At the r²SCAN level, tetragonal Sr2Ag5Ga2 in P4/mmm shows a volume of 22.3 Å³/atom. According to r²SCAN, tetragonal Rb2BaPt2(CN)8 in P4/mmm has a 4p orbital population per Rb atom (occupied states) of 6.0, an occupied Rb 4p band center relative to the valence band maximum of -9.85 eV, a 5p orbital population per Ba atom (occupied states) of 6.0, an occupied Ba 5p band center relative to the valence band maximum of -11.16 eV, a 5d orbital population per Pt atom (occupied states) of 8.6 and an occupied Pt 5d band center relative to the valence band maximum of -3.07 eV. At the r2SCAN+rVV10 with HSE06 band edges level, As_Se in monoclinic GaSe in C2/m (site 4i at 0.34 0 0.32, in the growth that favours it most) shows a defect formation energy ΔHD,q (q = 0, EF = EV) of 1.35 eV and a defect formation energy ΔHD,q (q = -1, EF = EV) of 1.59 eV. According to r2SCAN with spin–orbit coupling, holes in ilmenite-type MgSnO3 in R-3 has a Seebeck coefficient (1e+18 cm⁻³ doping, 900 K) of 893 μV K⁻¹, a Seebeck coefficient (1e+19 cm⁻³ doping, 900 K) of 695 μV K⁻¹, a Seebeck coefficient (1e+20 cm⁻³ doping, 900 K) of 497 μV K⁻¹ and a Seebeck coefficient (1e+21 cm⁻³ doping, 900 K) of 300 μV K⁻¹. According to r2SCAN+rVV10 shifted to the HSE06 gap, triclinic C14H19N in P-1 has a RI (long-wavelength limit) of 1.71, a clamped-ion dielectric permittivity ε(∞) of 2.94, a n at 589 nm of 1.74, an optical birefringence (λ → ∞) of 0.179, an optical anisotropy Δn (589 nm) of 0.198 and an Abbe number of 38. At the r2SCAN+SOC level, tetragonal AgCu2SbTe4 in I-42m (at 2 GPa) shows an average DOS within approximately ±0.2 eV of the Fermi level of 0.149 states/eV per atom. According to r²SCAN, ZnCrN2 in Pna21 has an average phonon frequency ⟨ω⟩ of 373 cm^-1, a Debye temperature from the mean phonon frequency of 716 K, a largest gap in the phonon spectrum of 97 cm^-1, a ZPVE of 69.4 meV/atom and a gravimetric heat capacity at constant volume (298 K) of 0.512 kJ/(kg K). At the r²SCAN level, orthorhombic Co3VSe2S2 in Cmm2 shows an E above hull of 33 meV/atom, an E_coh per atom of 4.31 eV/atom and a mass density of 4.77 g/cm^3. At the r2SCAN with spin–orbit coupling level, hole transport in orthorhombic Cs2LiVO4 in Cmc21 (remark: The holes are so heavy that they may hop rather than move in bands, which the calculation assumes) shows a maximum S²σ/τ at room temperature of 11 ×10¹⁰ W/(m K² s), a maximum S²σ/τ at 600 K of 11 ×10¹⁰ W/(m K² s) and a maximum S²σ/τ at 900 K of 10 ×10¹⁰ W/(m K² s). According to r2SCAN+rVV10, C10H11BrO3 in Cc has a shear modulus μ of 5.9 GPa, a tensile modulus of 15.4 GPa, a transverse contraction ratio of 0.31, a mass density of 1.85 g/cm^3, an inverse volume compressibility of 13.0 GPa and a universal elastic anisotropy (AU) of 0.76. According to AM05, orthorhombic HfTi2Ru3Fe3Ge3 in Imm2 (remark: doubtful: it includes the strain energy of another functional's geometry) has an alloy formation enthalpy from the F-43m parent compounds TiRuFeGe and HfRuFeGe of 6.423 meV/atom. At the r²SCAN level, monoclinic SrCa6Zn2 in C2/m shows a C44 of 12.8 GPa, a C55 of 10.6 GPa, a C66 of 15.4 GPa, a C15 of -1.9 GPa, a C25 of -2.0 GPa and a C35 of 2.5 GPa. According to r²SCAN, tetragonal RbTlMgF4 in I4mm has a gravimetric heat capacity at constant volume (298 K) of 0.402 kJ/(kg K). According to r2SCAN with HSE06 band edges, H_i in scheelite-type CaWO4 (remark: further charges may be stable) has a (+/-) CTL above the VBM of 4.18 eV and a (+/-) CTL below the CBM of 1.50 eV. According to r2SCAN+rVV10, Pm-3m AuZn(110) grown on Fm-3m CaO(100) has a shortest interatomic distance across the interface of 2.01 Å and an interface dipole potential step ΔV of 2.23 eV. According to r2SCAN's bands fitted to HSE06's (with spin-orbit coupling), orthorhombic LiGaS2 has a SOC-included HSE06 gap of the input bands of 4.28 eV. At the r²SCAN level, Rh2Cu5 in C2/c shows an interband imaginary permittivity ε″ at 3 eV of 13 and an interband imaginary permittivity ε″ at 5 eV of 5.5. At the r2SCAN+rVV10 with HSE06 band edges level, the P42/nmc ZrO2(101)/Cmc21 Ag2GeS3(100) heterojunction shows a ΔEv (ZrO2 relative to Ag2GeS3) of -1.86 eV and a ΔEc (ZrO2 relative to Ag2GeS3) of 2.21 eV. According to PBEsol, rhombohedral VSiO2 in R-3m (remark: without LO-TO splitting) has a highest Γ-point phonon frequency of 648 cm^-1. At the r2SCAN+rVV10 level, the Mo(100)/MoSe2 monolayer contact (remark: the sheet didn't stay whole) shows an unrelaxed W_sep of 2.243 J/m2, an interlayer distance of 2.246 Å, a work function Φ of the contact of 3.916 eV and a shift of the vacuum level caused by the 2D overlayer of 0.603 eV. At the r2SCAN with HSE06 band edges level, interstitial H in Mg3BN3 in P4/mmm (remark: further charges may be stable) shows a (+/-) CTL above the VBM of 0.99 eV and a (+/-) CTL below the CBM of 0.27 eV. At the the Bethe-Salpeter equation (on r2SCAN's bands) level, AlH2SI3 in P21 (gap: G0W0) shows a lowest singlet exciton binding energy from the Bethe–Salpeter equation of 0.799 eV, an energy separation from S1 to the first bright excitonic state of 31 meV, an energy of the first non-dark singlet exciton relative to the lowest singlet of 31 meV, a total oscillator strength density of the lowest-lying bright exciton of 0.24 per nm³, a f_osc (first bright exciton, optimal polarization) of 0.7 per nm³ and an exciton singlet–triplet splitting of 248.8 meV. According to r²SCAN, Y2Au4ZnGa3 in P-4m2 has an EFG Vzz (Y) of 3.02 ×10²¹ V/m², an EFG asymmetry parameter η at the Y site of 0.27, an EFG Vzz (Zn) of -1.16 ×10²¹ V/m², an EFG asymmetry parameter η at the Zn site of 0.00, a magnitude of e²qQ/h at the Zn site of 3.42 MHz and a highest Zn NQR frequency of 1.03 MHz. At the SCAN level, tetragonal Ti2NiAu in P4mm (+2.4% biaxial strain in the (100) plane) shows an average DOS within approximately ±0.2 eV of the Fermi level of 0.757 states/eV per atom and a mean carrier speed at the Fermi energy of 2.912 10⁵ m/s. According to r²SCAN, Ti5Sn3 in P63/mcm has an intensity reflection coefficient at 450 nm of 40 %, an intensity reflection coefficient at 550 nm of 50 %, an intensity reflection coefficient at 633 nm of 54 % and an intensity reflection coefficient at 650 nm of 55 %. At the HSE06 with spin–orbit coupling level, hole transport in triclinic SeS2 in P1 shows a Seebeck coefficient (1e+18 cm⁻³ doping, 600 K) of 705 μV K⁻¹, a Seebeck coefficient (1e+19 cm⁻³ doping, 600 K) of 507 μV K⁻¹, a Seebeck coefficient (1e+20 cm⁻³ doping, 600 K) of 310 μV K⁻¹ and a Seebeck coefficient (1e+21 cm⁻³ doping, 600 K) of 132 μV K⁻¹. According to r²SCAN, rhombohedral Mg4Ni3Rh in R-3m has an intensity reflection coefficient at 450 nm of 46 %, an intensity reflection coefficient at 550 nm of 59 %, an intensity reflection coefficient at 633 nm of 67 % and an intensity reflection coefficient at 650 nm of 68 %. According to r²SCAN, orthorhombic Sc3PdO in Cmcm has a number of electrons outside the atoms per formula unit of 0.21. At the rev-vdW-DF2 level, GaAlO3 in R3m (at 0.5 GPa) shows a (V − V0)/V0 of -0.782 %. At the r2SCAN+rVV10 level, cubic Ca6Pb2NCl in Fm-3m shows an EFG Vzz (Cl) of 0.00 ×10²¹ V/m². At the LDA level, cubic CeS2 in Fm-3m shows a median energy of optical excitations of 1.909 eV. At the r²SCAN level, orthorhombic Y4Pd3Sn in Pmm2 shows an ε1 at 633 nm of -3.1 and an imaginary part of the dielectric function at 633 nm of 14.